First-principles data

RuTa5 (#65) by PET-MAD-S 1.6 (machine-learned potential) → shear modulus (Hill average) 73.53 GPa, Young's modulus (Hill average) 191.8 GPa, highest zone-centre vibration of the computed cell 176.4 cm⁻¹, Poisson's ratio (Hill average) 0.304, longitudinal speed of sound in a polycrystal 4.010 km/s, transverse speed of sound in a polycrystal 2.128 km/s
MoSnN (#147) by r2SCAN+rVV10 → density 6.53 g/cm³, energy above competing phases 93 meV/atom, cohesive energy 5.07 eV/atom, states at Fermi level 0.30 per eV per atom
Sc3Zr2TiCo6 (Cmmm), -1.2% biaxial strain in the (001) plane by r²SCAN (remark: doubtful) → lattice constant a 4.383 Å, lattice constant b 13.15 Å, lattice constant c 6.362 Å, density 6.509 g/cm³, mean distance to the nearest neighbour 2.656 Å, shortest distance from Ti to its first shell of neighbours 2.627 Å
Ba2AuP (R-3m) by WC → computed band gap 0.6 eV
Lu7BiMo4O24 (P1) by r2SCAN+U → density 8.16 g/cm³, energy above competing phases 3 meV/atom
CuNi3 (#166) by r²SCAN → quadrupole coupling size (Cu) 0.921 MHz, highest NQR line (Cu) 0.460 MHz
SnMg2GeAs4 (#82) by r²SCAN → energy of formation -0.4 eV/atom
C4H8B8N2 (#15) by r2SCAN+rVV10 → field gradient Vzz (N) -8.41 ×10²¹ V/m², field gradient's asymmetry (N) 0.03, quadrupole coupling size (N) 4.16 MHz, highest NQR line (N) 3.15 MHz